First-principles data

Pb2TeSe in R-3m by r2SCAN+rVV10 => net magnetic moment per formula unit 0.00 μB
Ba2UMnS6 in Fm-3m, No. 225 by HSE (remark: another spin order may be lower) => magnetic moment per formula unit 5.0 μB
SrCaAlTaO6 in R3, No. 146 by r²SCAN => net magnetic moment per formula unit 0.00 μB
ThNiSn in P63mc, No. 186 by r²SCAN => total magnetic moment per formula unit 0.00 μB
TlCrICl2 in I4/m, No. 87 by GGA-PBE => net moment per formula unit 0.00 μB
ScHfZr4Ge4 in P4/m, No. 83 by r²SCAN => net moment 0.87 μB/formula unit
Pt2Ga in Fm-3m, No. 225 by GGA-PBE => total spin moment 0.00 μB/formula unit
Mn(HF2)F3 in C2/c, No. 15 by r2SCAN+U+rVV10 => magnetic moment per formula unit 3.00 μB
RbFeBr4 in P4/mmm, No. 123 by r2SCAN+rVV10 => magnetic moment per formula unit 0.00 μB
MnAuCd in I4mm, No. 107 by r²SCAN => net magnetic moment per formula unit 4.48 μB
Li2CdHfS4 in Pmn21, No. 31 by HSE => total spin moment 0.00 μB/formula unit
Sb2OSe2 in C2/m, No. 12 by HSE06+D3 => magnetic moment 0.00 μB/formula unit
Ir5Pd in Cmmm, No. 65 by r²SCAN => net moment 0.00 μB per formula unit
Cs3Mo6Se7 in Amm2, No. 38 by r²SCAN => total magnetic moment 0.6 μB/formula unit
antiperovskite La3AlN in Pm-3m, No. 221 by r²SCAN => magnetic moment 0.00 μB/formula unit
TiVO4 in I-4m2, No. 119 by LAK => net moment 1.00 μB per formula unit
YAc2V2N6 in I4/mmm, No. 139 by r²SCAN => magnetic moment per formula unit 0.00 μB
Ge5As2Te in C2/m, No. 12 by r2SCAN+rVV10 => net moment 0.00 μB per formula unit
Cr6GaGe in Pm-3, No. 200 by r²SCAN => total magnetic moment per formula unit 0.00 μB
LiMnO(PO4) in P-1 by r2SCAN+U => magnetic moment 0.00 μB/formula unit
La2Ni3PtGa4 in P-4m2, No. 115 by r²SCAN => net moment 0.00 μB/formula unit
Cd7Sb2Te4 in C2/c, No. 15 by r2SCAN+rVV10 => total spin moment 0.00 μB/formula unit
Ru4CoNi5 in P2/m, No. 10 by HSEsol (remark: another spin order may be lower) => net magnetic moment 7.43 μB/formula unit
Sr3MnGe4As2 in P-3m1, No. 164 by r²SCAN => magnetic moment per formula unit 0.00 μB
CoBrF in C2/m, No. 12 by r2SCAN+U+rVV10 => total magnetic moment 0.00 μB/formula unit
Y3Cu2Si4 in P-62m by r²SCAN => total spin moment 0.00 μB/formula unit
double perovskite Ba2LuRuO6 by r²SCAN (remark: other calculations of this phase find no net moment) => net moment per formula unit 3.0 μB
ZrNb2C2 in R3m, No. 160 by r²SCAN => magnetic moment 0.00 μB/formula unit
Co3Fe9O16 in P-4m2 by r2SCAN+U => magnetic moment per formula unit 27.00 μB
Fe2Co2GaBi in P-6, No. 174 by r²SCAN => total spin moment 8.57 μB/formula unit
Li4PdHg2Cd in R-3m, No. 166 by r²SCAN => net moment per formula unit 0.00 μB
Na2NpCl5 in Cmcm, No. 63 by r2SCAN+U => total magnetic moment 4.0 μB/formula unit